First-principles data

Q: What does DFT (r2SCAN) give for PdAu2Zn3 (space group P4/mmm)?
A: The energy above the ground-state hull is 8 meV/atom, the cohesive energy of the solid is 2.91 eV atom⁻¹, the total density of states (TDOS) at E_F is 0.27 per eV per atom, the unenhanced Sommerfeld coefficient γ is 3.84 mJ/(mol K²), the calculated density is 12.78 g/cm³ and the SOC-corrected formation energy is -0.350 eV atom⁻¹.

Q: What does r²SCAN+rVV10 give for TiSeS (space group P6_3mc)?
A: The energy above the ground-state hull is 8 meV/atom, the cohesive energy of the solid is 4.97 eV atom⁻¹, the total density of states (TDOS) at E_F is 0.13 per eV per atom, the unenhanced Sommerfeld coefficient γ is 0.90 mJ/(mol K²) and the calculated density is 4.16 g/cm³.

Q: What does r²SCAN+rVV10 give for Na2AuSb (space group Cmcm)?
A: The S_vib(50 K) is 34.0 J/(mol K), the S_vib(100 K) is 79.2 J/(mol K), the S_vib(200 K) is 139.6 J/(mol K), the S_vib(298 K) is 178.0 J/(mol K), the S_vib(600 K) is 246.4 J/(mol K) and the S_vib(1000 K) is 297.2 J/(mol K).

Q: What does PBEsol+DMFT give for Ru2Rh (space group P6_3/mmc)?
A: The electronic specific heat coefficient C_el/T is 8.712 mJ/(mol K²).

Task: estimate the PBEsol+DMFT result for TiAu4 (space group I4/m).
Answer: electronic specific heat coefficient C_el/T 8.200 mJ/(mol K²)

Task: estimate the DFT (r2SCAN) result for BaRh (space group Pnma).
Answer: energy above the ground-state hull 0.0 meV/atom, cohesive energy of the solid 3.96 eV atom⁻¹, total density of states (TDOS) at E_F 0.45 per eV per atom, unenhanced Sommerfeld coefficient γ 2.12 mJ/(mol K²) and calculated density 6.63 g/cm³

Task: estimate the DFT (r2SCAN) result for ScZrGa (space group I4mm).
Answer: energy above the ground-state hull 120 meV/atom, cohesive energy of the solid 4.60 eV atom⁻¹, total density of states (TDOS) at E_F 0.64 per eV per atom, unenhanced Sommerfeld coefficient γ 4.53 mJ/(mol K²) and calculated density 5.55 g/cm³

Task: estimate the DFT (r2SCAN) result for CaAg3Zn2 (space group Cmcm).
Answer: energy above the ground-state hull 36 meV/atom, cohesive energy of the solid 2.45 eV atom⁻¹, total density of states (TDOS) at E_F 0.37 per eV per atom, unenhanced Sommerfeld coefficient γ 5.22 mJ/(mol K²) and calculated density 6.90 g/cm³

Q: What does PBEsol+DMFT give for CoPdAs (space group F-43m)?
A: The electronic specific heat coefficient C_el/T is 9.690 mJ/(mol K²).

Task: estimate the DFT (r2SCAN) result for monoclinic LiYO2.
Answer: S_vib(50 K) 3.2 J/(mol K), S_vib(100 K) 14.8 J/(mol K), S_vib(200 K) 46.0 J/(mol K), S_vib(298 K) 74.0 J/(mol K), S_vib(600 K) 134.8 J/(mol K) and S_vib(1000 K) 183.6 J/(mol K)

Task: estimate the r²SCAN+rVV10 result for Pt2Se3 (space group R-3m).
Answer: S_vib(50 K) 19.0 J/(mol K), S_vib(100 K) 59.5 J/(mol K), S_vib(200 K) 127.5 J/(mol K), S_vib(298 K) 173.5 J/(mol K), S_vib(600 K) 258.0 J/(mol K) and S_vib(1000 K) 321.5 J/(mol K)

Task: estimate the r²SCAN+U result for Ca2MnIrO6 (space group P2_1/c).
Answer: energy above the ground-state hull 29 meV/atom, total density of states (TDOS) at E_F 0.07 per eV per atom, unenhanced Sommerfeld coefficient γ 1.6 mJ/(mol K²), calculated density 6.21 g/cm³ and SOC-corrected formation energy -2.258 eV atom⁻¹

In the lab, Pt12Si5 (P4/n) shows a density of 16.83 g/cm³ (α, high-temperature, Pt12Si5 type).
Task: estimate the DFT (r2SCAN) result for Pt12Si5 (space group P4/n).
Answer: energy above the ground-state hull 92 meV/atom, cohesive energy of the solid 5.99 eV atom⁻¹, total density of states (TDOS) at E_F 0.31 per eV per atom, unenhanced Sommerfeld coefficient γ 12.6 mJ/(mol K²), calculated density 16.35 g/cm³ and SOC-corrected formation energy -0.569 eV atom⁻¹

Task: estimate the DFT (r2SCAN) result for CaGaSn (space group P6_3/mmc).
Answer: energy above the ground-state hull 0.0 meV/atom, cohesive energy of the solid 3.32 eV atom⁻¹, total density of states (TDOS) at E_F 0.10 per eV per atom, unenhanced Sommerfeld coefficient γ 0.69 mJ/(mol K²), calculated density 4.95 g/cm³ and SOC-corrected formation energy -0.596 eV atom⁻¹

Measurements on FeSi (P213) at ambient pressure find a linear thermal expansion coefficient of 13 10⁻⁶/K (298 K), a heat capacity of 11.4 cal/(mol K) (298 K) and a standard entropy of 44.7 J/(mol K) (298 K).
Q: What does PET-OMAD-S (machine-learned potential) give for FeSi (space group Pm-3m) (at 12 GPa)?
A: The α_V/3 (300 K) is 7.898 ppm/°C, the overall Grueneisen parameter (T = 300 K) is 2.037, the constant-pressure heat capacity (Cp) at 300 K is 41.46 J/(mol K) and the entropy S at T = 298.15 K is 35.68 J/(mol K).

Q: What does DFT (r2SCAN) give for AuZn3 with palladium occupying 3 out of 8 gold sites and bismuth occupying 12 out of 24 zinc sites (remark: it fails the test of stability)?
A: The excess volume relative to the pure elements is -2.06 %, the formation energy (E_form) is -0.0562 eV/atom and the reaction energy for formation from competing phases is 0.1430 eV/atom.

Task: estimate the DFT (r2SCAN) result for NdFe4Al8 (space group I4/mmm).
Answer: energy above the ground-state hull 0.0 meV/atom, total density of states (TDOS) at E_F 0.53 per eV per atom, unenhanced Sommerfeld coefficient γ 16.2 mJ/(mol K²), calculated density 4.99 g/cm³ and total magnetic moment without the 4f contribution 7.38 μB per formula unit

Q: What does PBEsol+DMFT give for TaRhPt (space group P6_3/mmc)?
A: The electronic specific heat coefficient C_el/T is 1.968 mJ/(mol K²).

Q: What does r²SCAN+rVV10 give for amorphous Hf62Nb38 oxide (remark: a learned potential made the glass)?
A: The lattice vibrational entropy at 300 K is 2.37 k_B per atom and the zero-point energy is 69.8 meV/atom.

Q: What does DFT (r2SCAN) give for Ca3Rh2Cu (space group P4/mmm)?
A: The energy above the ground-state hull is 143 meV/atom, the cohesive energy of the solid is 3.71 eV atom⁻¹, the total density of states (TDOS) at E_F is 0.40 per eV per atom, the unenhanced Sommerfeld coefficient γ is 5.64 mJ/(mol K²) and the calculated density is 5.29 g/cm³.

Q: What does DFT (r2SCAN) give for Ca2Pt4InGe3 (space group P-4m2)?
A: The energy above the ground-state hull is 29 meV/atom, the cohesive energy of the solid is 4.91 eV atom⁻¹, the total density of states (TDOS) at E_F is 0.44 per eV per atom, the unenhanced Sommerfeld coefficient γ is 10.3 mJ/(mol K²), the calculated density is 10.18 g/cm³ and the SOC-corrected formation energy is -0.798 eV atom⁻¹.

Q: What does DFT (r2SCAN) give for Zr5GeSb3 (space group P6_3/mcm)?
A: The energy above the ground-state hull is 0.0 meV/atom, the cohesive energy of the solid is 5.33 eV atom⁻¹, the total density of states (TDOS) at E_F is 0.49 per eV per atom, the unenhanced Sommerfeld coefficient γ is 10.35 mJ/(mol K²), the calculated density is 7.78 g/cm³ and the SOC-corrected formation energy is -0.893 eV atom⁻¹.

Task: estimate the PBEsol+DMFT result for Ti3Cu4 (space group I4/mmm) (+0.5% uniaxial strain along [001]).
Answer: electronic specific heat coefficient C_el/T 16.247 mJ/(mol K²)

Q: What does r²SCAN+rVV10 give for Tl3InCr2Se6 (space group C2/m)?
A: The energy above the ground-state hull is 21 meV/atom, the cohesive energy of the solid is 3.47 eV atom⁻¹, the total density of states (TDOS) at E_F is 0.05 per eV per atom, the unenhanced Sommerfeld coefficient γ is 1.3 mJ/(mol K²), the calculated density is 7.44 g/cm³ and the SOC-corrected formation energy is -0.647 eV atom⁻¹.

Task: estimate the r²SCAN+rVV10 result for La8Ge3Te4S (space group R-3m).
Answer: energy above the ground-state hull 2 meV/atom, cohesive energy of the solid 5.38 eV atom⁻¹, total density of states (TDOS) at E_F 0.32 per eV per atom, unenhanced Sommerfeld coefficient γ 12.2 mJ/(mol K²), calculated density 6.13 g/cm³ and SOC-corrected formation energy -1.681 eV atom⁻¹

Task: estimate the PBEsol+DMFT result for Ti3P (space group I-4).
Answer: electronic specific heat coefficient C_el/T 8.776 mJ/(mol K²)

Q: What does PBEsol+DMFT give for NbGeAs (space group P4/nmm)?
A: The electronic specific heat coefficient C_el/T is 2.283 mJ/(mol K²).

Task: estimate the r²SCAN+rVV10 result for Tl2MnSnTe4 (space group I-42m).
Answer: S_vib(50 K) 112.0 J/(mol K), S_vib(100 K) 216.0 J/(mol K), S_vib(200 K) 342.4 J/(mol K), S_vib(298 K) 419.2 J/(mol K), S_vib(600 K) 557.6 J/(mol K) and S_vib(1000 K) 659.2 J/(mol K)

Q: What does r²SCAN, harmonic, at constant volume give for Al2TeO6 (space group Pnma)?
A: The constant-volume heat capacity at 298 K (r2SCAN, harmonic approximation) is 146.7 J/(mol K).

Task: estimate the r²SCAN+U result for MgMn2F6 (space group R-3).
Answer: S_vib(50 K) 18.0 J/(mol K), S_vib(100 K) 60.3 J/(mol K), S_vib(200 K) 149.4 J/(mol K), S_vib(298 K) 220.5 J/(mol K), S_vib(600 K) 364.5 J/(mol K) and S_vib(1000 K) 476.1 J/(mol K)

Task: estimate the r²SCAN+rVV10 result for TaW2Se2S4 (space group P3m1).
Answer: energy above the ground-state hull 62 meV/atom, cohesive energy of the solid 5.62 eV atom⁻¹, total density of states (TDOS) at E_F 0.13 per eV per atom, unenhanced Sommerfeld coefficient γ 2.88 mJ/(mol K²), calculated density 7.71 g/cm³ and SOC-corrected formation energy -0.845 eV atom⁻¹

Q: What does r²SCAN+rVV10 give for CaMn2Sb2 (space group P-3m1)?
A: The constant-volume heat capacity at 50 K is 45.5 J/(mol K), the constant-volume heat capacity at 100 K is 89.5 J/(mol K), the constant-volume heat capacity at 200 K is 114.0 J/(mol K), the constant-volume heat capacity at 298 K is 119.5 J/(mol K), the constant-volume heat capacity at 600 K is 123.5 J/(mol K) and the constant-volume heat capacity at 1000 K is 124.0 J/(mol K).